Simulation summary

| formula | space group | functional | remark | result |
|---|---|---|---|---|
| HgMg4Cl10 | #166 | r2SCAN+rVV10 | - | cell volume V (hexagonal axes) 1026 Å³; number of formula units Z 3 |
| pyrite-type MgF2 | - | SevenNet-l3i5 (machine-learned potential) | - | volume of the unit cell (12 atoms) 125.8 Å³; volume per atom 10.48 Å³ |
| Sn3SeTe2 | #164 | PET-OMat-S (machine-learned potential) | - | unit-cell volume 186.4 Å³; number of atoms in the cell 6; volume per atom 31.06 Å³ |
| MgSr2BaP2O | #107 | r2SCAN | - | unit-cell volume 358.8 Å³; number of formula units Z 2 |
| Bi2Ag3K3 | #166 | LDA | - | conventional cell volume (hexagonal axes, Z = 3) 690.9 Å³ |
| BSeCl | Amm2 | r2SCAN+D4 | - | unit cell volume (Z = 2) 147.9 Å³; volume per atom 24.64 Å³ |
| CdPbSSe | R3m | PBEsol | - | unit cell volume (hexagonal axes, 12 atoms) 286.6 Å³; volume per atom 23.88 Å³ |
| CaC2-type LuC2 | I4/mmm | HSE06 | - | volume of the conventional unit cell (Z = 2) 77.10 Å³; volume per atom 12.85 Å³ |
| CdS | #160 | HSE06 | - | volume of the unit cell (hexagonal axes) 458.9 Å³; number of formula units Z 9 |
| Ca2Na5N | #166 | r2SCAN+rVV10 | - | unit cell volume (hexagonal axes) 747.8 Å³; number of formula units Z 3 |
| AuNi4Sc | #216 | SCAN+rVV10 | - | cell volume (24 atoms) 301.3 Å³ |
| SiS2 | #14 | vdW-DF-cx | - | unit cell volume (12 atoms) 271.2 Å³ |
| CuInTlCl2Br2 | #63 | PET-MAD-S 1.6 (machine-learned potential) | - | unit-cell volume 742.5 Å³; number of atoms in the cell 28; volume per atom 26.52 Å³ |
| SnNbPb2O6 | #99 | rSCAN | - | unit-cell volume (10 atoms) 142.6 Å³ |
| AgCsO2 | #15 | HSE06 | - | unit cell volume 399.0 Å³; number of formula units Z 4 |
| NaZnHBr2 | Pmmm | PBEsol | - | cell volume 97.05 Å³; number of atoms in the cell 5 |
| TiSn2O4 | #164 | PBEsol | - | cell volume (Z = 2) 231.8 Å³ |
| GeZr3O8 | #47 | MACE-MPA-0 (machine-learned potential) | - | unit-cell volume (Z = 1) 131.2 Å³; volume per atom 10.93 Å³ |
| TaBa2S2Se2 | #139 | r2SCAN | - | conventional cell volume (Z = 2) 382.0 Å³ |
| Ag2Al2SeS3 | C2 | LDA | - | cell volume 334.4 Å³; number of formula units Z 2; volume per atom 20.90 Å³ |
| Cu2Au2Ag | #12 | EAM (force field) | doubtful: it relaxed to a cell whose proportions differ from the given one's by over 8% | unit-cell volume 150.8 Å³; number of atoms in the cell 10; volume per atom 15.08 Å³ |
| elpasolite Cs2NaBiF6 | Fm-3m | PBE | - | volume of the unit cell (Z = 4) 814.6 Å³; volume per atom 20.37 Å³ |
| Cd2Zn2STeSe2 | Amm2 | r2SCAN | - | unit-cell volume 420.1 Å³; number of atoms in the cell 16 |
| AuPdSr2N | #123 | HSE12 | - | unit cell volume (Z = 1) 112.6 Å³ |
| Ti2C | #164 | HSEsol | - | conventional cell volume (Z = 1) 38.46 Å³ |
| hexagonal close-packed Mo | - | PET-OMat-S (machine-learned potential) | - | volume of the conventional unit cell 32.12 Å³; number of atoms in the cell 2 |
| Ti6CN5 | P-31m | r2SCAN | - | unit-cell volume 115.2 Å³; number of atoms in the cell 12 |
| Mg2Li2SbAs | #122 | r2SCAN+rVV10 | - | unit-cell volume 519.6 Å³; number of formula units Z 4 |
| WMoAl10 | P312 | EAM (force field) | - | unit-cell volume 203.7 Å³; number of atoms in the cell 12 |
| MoWTaAsP2 | #8 | LDA | - | unit-cell volume (Z = 4) 360.2 Å³; volume per atom 15.01 Å³ |
| SnCoO3 | #161 | PET-OMat-S (machine-learned potential) | not the ground state | volume of the conventional unit cell (hexagonal axes, 30 atoms) 349.7 Å³ |
| Na4Br3I | Pm-3m | PET-OMAD-S (machine-learned potential) | - | unit cell volume 223.8 Å³; number of formula units Z 1 |